AFQMC on cohesion (with the RPA's size correction) gives CsCuH2 (space group Fd-3m, No. 227) a cohesive energy by AFQMC of 2.39 eV per atom and a share of the cohesive energy that comes from correlation of 47 %.